Calculated properties

Compound & Space group & Functional & Result \\
\hline
BaPa2O6 & P-3m1 & r2SCAN meta-GGA & distance to the convex hull 0.0 meV/atom; atomisation energy per atom 7.33 eV atom⁻¹; ρ 8.64 g cm⁻³; formation energy with SOC -3.810 eV atom⁻¹ \\
Sr$_{2}$MnTiO$_{6}$ & Fm$\bar{3}$m, #225 & r2SCAN+U & distance to the convex hull 0.0 meV/atom; ρ 5.44 g cm⁻³ \\